Simulation summary

Y₂CTe (P6₃/mmc)
functional: r²SCAN
remark: metallic, and in good metals electrons carry most of the heat
K/G: 1.50
longitudinal sound velocity vL: 5.44 km/s
transverse speed of sound: 3.23 km/s
Debye sound velocity vD: 3.58 km/s
T_Debye: 378 K
κ_min: 0.83 W m⁻¹ K⁻¹

LaIrSn₂ (Cmcm)
functional: r²SCAN
remark: metallic, and in good metals electrons carry most of the heat
K/G: 2.58
longitudinal sound velocity vL: 3.80 km/s
transverse speed of sound: 1.92 km/s
Debye sound velocity vD: 2.15 km/s
T_Debye: 223 K
κ_min: 0.51 W m⁻¹ K⁻¹

Nb₁₂PdAl₃ (Pmmm)
functional: r²SCAN
remark: metallic, and in good metals electrons carry most of the heat
K/G: 2.69
longitudinal sound velocity vL: 5.79 km/s
transverse speed of sound: 2.88 km/s
Debye sound velocity vD: 3.24 km/s
T_Debye: 372 K
κ_min: 0.96 W m⁻¹ K⁻¹

Zr₄CoPt (I422)
functional: r²SCAN
remark: metallic, and in good metals electrons carry most of the heat
K/G: 5.41
longitudinal sound velocity vL: 4.19 km/s
transverse speed of sound: 1.61 km/s
Debye sound velocity vD: 1.83 km/s
T_Debye: 203 K
κ_min: 0.57 W m⁻¹ K⁻¹

La₂NiAg (P2₁/m)
functional: r²SCAN
remark: metallic, and in good metals electrons carry most of the heat
K/G: 5.01
longitudinal sound velocity vL: 3.04 km/s
transverse speed of sound: 1.21 km/s
Debye sound velocity vD: 1.37 km/s
T_Debye: 138 K
κ_min: 0.35 W m⁻¹ K⁻¹

SrBiMnFeO₆ (R3)
functional: r2SCAN+U
K/G: 1.86
longitudinal sound velocity vL: 6.10 km/s
transverse speed of sound: 3.41 km/s
Debye sound velocity vD: 3.80 km/s
T_Debye: 498 K
κ_min: 1.4 W m⁻¹ K⁻¹

Sr₂PdGe₂ (C2/m)
functional: r²SCAN
remark: metallic, and in good metals electrons carry most of the heat
K/G: 1.96
longitudinal sound velocity vL: 3.93 km/s
transverse speed of sound: 2.16 km/s
Debye sound velocity vD: 2.41 km/s
T_Debye: 243 K
κ_min: 0.52 W m⁻¹ K⁻¹

Y₂Pd₈As (P4/mmm)
functional: r²SCAN
remark: metallic, and in good metals electrons carry most of the heat
K/G: 2.68
longitudinal sound velocity vL: 4.67 km/s
transverse speed of sound: 2.33 km/s
Debye sound velocity vD: 2.62 km/s
T_Debye: 303 K
κ_min: 0.79 W m⁻¹ K⁻¹

Sr2Pb2CuFeO6 (Pnc2)
functional: r2SCAN+U
K/G: 2.40
longitudinal sound velocity vL: 4.26 km/s
transverse speed of sound: 2.21 km/s
Debye sound velocity vD: 2.47 km/s
T_Debye: 295 K
κ_min: 0.77 W m⁻¹ K⁻¹

Mg₂Al₃B₁₀ (P6/mmm)
functional: r²SCAN
remark: metallic, and in good metals electrons carry most of the heat
K/G: 1.46
longitudinal sound velocity vL: 10.8 km/s
transverse speed of sound: 6.48 km/s
Debye sound velocity vD: 7.17 km/s
T_Debye: 1034 K
κ_min: 3.1 W m⁻¹ K⁻¹

Pt₃Cu₂Zn₄ (C2/m)
functional: r²SCAN
remark: metallic, and in good metals electrons carry most of the heat
K/G: 3.62
longitudinal sound velocity vL: 4.23 km/s
transverse speed of sound: 1.90 km/s
Debye sound velocity vD: 2.14 km/s
T_Debye: 266 K
κ_min: 0.78 W m⁻¹ K⁻¹

LiAcNH (P4/nmm)
functional: r²SCAN
K/G: 1.53
longitudinal sound velocity vL: 4.26 km/s
transverse speed of sound: 2.52 km/s
Debye sound velocity vD: 2.79 km/s
T_Debye: 341 K
κ_min: 0.87 W m⁻¹ K⁻¹